[HSE06 hybrid DFT] scheelite-type SrMoO4 (I41/a, No. 88): unit cell volume = 355.3 Å³, number of formula units Z = 4, volume per atom = 14.80 Å³
[r²SCAN+D3(BJ)] HfTi3O8 (Immm, No. 71): unit cell volume (24 atoms) = 260.5 Å³
[r²SCAN+D3] B1 PrAs: cell volume (8 atoms) = 222.8 Å³
[r2SCAN meta-GGA] SrAg2GeS2Se2 (C2, No. 5): unit cell volume = 387.3 Å³, number of atoms in the cell = 16
[DFT (PBEsol)] TaW3Ni2 (Cmmm, No. 65): cell volume (12 atoms) = 170.6 Å³, volume per atom = 14.22 Å³
[rev-vdW-DF2] SnPbTe2 (Pmn21): volume of the unit cell = 268.6 Å³, number of formula units Z = 2
[r2SCAN meta-GGA] Zn3Rh2TiO8 (C2/m, No. 12): unit-cell volume = 303.5 Å³, number of atoms in the cell = 28
[r²SCAN+U] Li2MgMnF6 (R3): volume of the conventional unit cell (hexagonal axes, Z = 3) = 313.8 Å³, volume per atom = 10.46 Å³
[DFT-LDA] Ta2MoOs (Fm-3m, No. 225): unit-cell volume = 250.3 Å³, number of formula units Z = 4
[r²SCAN+D4] Lu(OH)3 (P1, No. 1): unit cell volume = 136.9 Å³, number of atoms in the cell = 14
[r2SCAN meta-GGA] MAX-phase V2GaN: cell volume V (8 atoms) = 92.32 Å³, volume per atom = 11.54 Å³
[PET-OMAD-S (machine-learned potential)] VPdNi2Ge2 (P4mm, No. 99): unit cell volume = 78.67 Å³, number of formula units Z = 1
[r²SCAN+rVV10] anti-Ruddlesden-Popper Sr4P2O (I4/mmm): volume of the conventional unit cell (14 atoms) = 364.8 Å³, volume per atom = 26.06 Å³
[PET-OMAD-S (machine-learned potential)] Lu3Ru2Al (P4/mmm, No. 123): unit cell volume = 113.9 Å³, number of formula units Z = 1
[HSE06 hybrid DFT] Y3AlO (R-3m, No. 166): volume of the unit cell (hexagonal axes) = 313.9 Å³, number of formula units Z = 3, volume per atom = 20.93 Å³
[r2SCAN meta-GGA] K2PbF6 (P-3m1, No. 164): cell volume (Z = 1) = 143.2 Å³
[r2SCAN meta-GGA] Li2BaSnO4 (I-42m, No. 121): volume of the unit cell (16 atoms) = 224.1 Å³
[DFT-LDA] cadmium dolomite (CdMgC2O6): unit cell volume (hexagonal axes) = 296.4 Å³, number of atoms in the cell = 30
[HSE06 hybrid DFT] NbS2Cl2 (C2/m, No. 12) (remark: it relaxed far from the starting structure): cell volume (20 atoms) = 524.2 Å³
[r²SCAN+U] Y2MgMoO6 (Pmmn): cell volume = 263.6 Å³, number of formula units Z = 2
[DFT (PBEsol)] chalcopyrite-type CuPN2: unit cell volume (16 atoms) = 151.4 Å³
[DFT (PBEsol)] RhPtCuAl3 (Pmm2, No. 25): unit-cell volume = 97.86 Å³, number of formula units Z = 1
[DFT (PBEsol)] CaVAsO6 (Cm): cell volume V (Z = 2) = 261.0 Å³
[PET-MAD-S 1.6 (machine-learned potential)] BaCdBiF (P4/nmm): unit cell volume (Z = 2) = 215.8 Å³